crystal & space group & method & result \\
\hline
Sc$_{3}$Rh$_{4}$Sb & R$\bar{3}$m & r2SCAN meta-GGA & mean Bader basin volume (Sc) 9.9 Å³; mean Bader basin volume (Rh) 20.7 Å³; mean Bader basin volume (Sb) 19.8 Å³ \\
La$_{2}$Mg$_{4}$RhAu & Amm2 & r2SCAN meta-GGA & mean Bader basin volume (La) 26.8 Å³; mean Bader basin volume (Mg) 12.7 Å³; mean Bader basin volume (Rh) 44.1 Å³; mean Bader basin volume (Au) 43.1 Å³ \\
Cu$_{3}$Te$_{4}$ & C2/m & r2SCAN+rVV10 & mean Bader basin volume (Cu) 14.4 Å³; mean Bader basin volume (Te) 30.7 Å³ \\
Mg$_{2}$Au$_{8}$Ge & Immm & r2SCAN meta-GGA & mean Bader basin volume (Mg) 5.6 Å³; mean Bader basin volume (Au) 21.5 Å³; mean Bader basin volume (Ge) 13.2 Å³ \\
monoclinic PaScCl6 & C2/m & r2SCAN+rVV10 & mean Bader basin volume (Sc) 10.6 Å³; mean Bader basin volume (Pa) 20.7 Å³; mean Bader basin volume (Cl) 31.1 Å³ \\
CsInNbCl$_{6}$ & C2/c & r2SCAN+rVV10 & mean Bader basin volume (Cs) 39.6 Å³; mean Bader basin volume (In) 32.6 Å³; mean Bader basin volume (Nb) 12.2 Å³; mean Bader basin volume (Cl) 32.1 Å³ \\
C$_{6}$H$_{13}$O$_{3}$P & P2$_{1}$/m & r2SCAN+rVV10 & mean Bader basin volume (C) 8.4 Å³; mean Bader basin volume (H) 6.0 Å³; mean Bader basin volume (P) 3.5 Å³; mean Bader basin volume (O) 17.7 Å³ \\
Ag$_{8}$BiSe$_{6}$ & R$\bar{3}$ & r2SCAN meta-GGA & mean Bader basin volume (Ag) 19.4 Å³; mean Bader basin volume (Bi) 23.1 Å³; mean Bader basin volume (Se) 28.5 Å³ \\
Y3Pd2AgIn3 & P-62m & r2SCAN meta-GGA & mean Bader basin volume (Y) 16.1 Å³; mean Bader basin volume (Pd) 26.7 Å³; mean Bader basin volume (Ag) 22.6 Å³; mean Bader basin volume (In) 25.0 Å³ \\
Mg$_{2}$Pd$_{8}$In & C2/m & r2SCAN meta-GGA & mean Bader basin volume (Mg) 5.5 Å³; mean Bader basin volume (Pd) 18.2 Å³; mean Bader basin volume (In) 14.6 Å³ \\
ZrPdAgZn & F$\bar{4}$3m & r2SCAN meta-GGA & mean Bader basin volume (Zr) 13.7 Å³; mean Bader basin volume (Pd) 20.7 Å³; mean Bader basin volume (Ag) 19.3 Å³; mean Bader basin volume (Zn) 14.3 Å³ \\
CoRhF$_{6}$ & C2 & r2SCAN+U & mean Bader basin volume (Co) 8.8 Å³; mean Bader basin volume (Rh) 10.5 Å³; mean Bader basin volume (F) 12.5 Å³ \\
CaMgAu & P$\bar{6}$2m & r2SCAN meta-GGA & mean Bader basin volume (Ca) 14.8 Å³; mean Bader basin volume (Mg) 9.6 Å³; mean Bader basin volume (Au) 46.3 Å³ \\
Mo(PO$_{4}$)F & C2/m & r2SCAN+U & mean Bader basin volume (Mo) 10.9 Å³; mean Bader basin volume (P) 2.8 Å³; mean Bader basin volume (O) 15.7 Å³; mean Bader basin volume (F) 13.9 Å³ \\
Fe2SeS3 & Pm & r2SCAN meta-GGA & mean Bader basin volume (Fe) 9.4 Å³; mean Bader basin volume (Se) 17.5 Å³; mean Bader basin volume (S) 16.4 Å³ \\
Hf$_{5}$Al & Cmmm & r2SCAN meta-GGA & mean Bader basin volume (Hf) 20.8 Å³; mean Bader basin volume (Al) 22.2 Å³ \\